Calculated properties

Within r²SCAN with spin–orbit coupling, Sr6Bi3As (space group P21/c) is found to have an energy separation of the spin-split valence bands of 0.00 meV, a valence-band linear Rashba/Dresselhaus spin-splitting coefficient of 0.00 eV Å, a spin-orbit-induced spin splitting in the conduction band of 0.00 meV and a coefficient α of the linear-in-k spin splitting in the conduction band of 0.00 eV Å. The (11-20) surface of Ni2CuAl5 (space group R3m) (4.2 Å film) was studied in r²SCAN+rVV10, where its γ_surf equals 1.64 J m-2. cubic As1 Cu3 O4 (space group P-43m) was studied in r2SCAN, where its interband contribution to ε2 at 3 eV equals 2.1 and its interband contribution to ε2 at 5 eV equals 2.3. a tetragonal Gd1 P2 Ru2(001) slab (space group I4/mmm) (outermost layer a half layer of Gd, subsurface P) was studied in r2SCAN, where its surface relaxation Δz of the outer Gd atoms (relative to the slab center, outward positive) equals -0.24 angstrom. calcite-type CrBO3 was studied in r²SCAN+U, where its elastic modulus c11 equals 459 GPa, its elastic modulus c12 equals 149 GPa, its elastic modulus c13 equals 126 GPa, its elastic modulus c33 equals 275 GPa, its elastic modulus c44 equals 120 GPa and its elastic modulus c14 equals 39.3 GPa. monoclinic Ba1 Ga1 Pd1 (space group P21/c) was studied in PBEsol, where its bulk modulus B equals 32 GPa. perovskite LuGaO3 (space group Pnma) was studied in r2SCAN (remark: without LO-TO splitting), where its maximum zone-center phonon frequency (no LO-TO splitting) equals 674 cm-1. orthorhombic Co1 Mo1 Ni6 (space group Amm2) was studied in r2SCAN, where its density of states at the Fermi level equals 0.83 per eV per atom. Within r²SCAN shifted to the HSE06 gap, monoclinic O6 Te1 Zn3 (space group P21/c) is found to have a static refractive index n(0) of 1.99, a high-frequency dielectric constant ε∞ of 3.97, an index of refraction at 589 nm of 2.03, a double refraction at long wavelengths of 0.016, a Δn at 589 nm of 0.016 and an Abbe number (νd) of 32. Within r2SCAN, a neutral magnesium monovacancy (V_Mg) (3-fold site) in monoclinic Al2 Ca1 Mg2 N4 (space group Cm) (27-atom supercell) is found to have a mean radial displacement of the defect's first coordination shell (positive outward) of 0.021 angstrom and a maximum atomic displacement in the host lattice of 0.344 angstrom. Within r2SCAN, orthorhombic Ge1 Ir1 Mn1 (space group Pnma) is found to have a shortest Ir–Ge bond length of 2.42 angstrom and a shortest Mn–Ge bond length of 2.73 angstrom. Within r²SCAN+rVV10, tetragonal Cl3 F2 Na2 Rb3 (space group I4/mmm) is found to have a basal-plane hole effective mass of 1.8 m_0.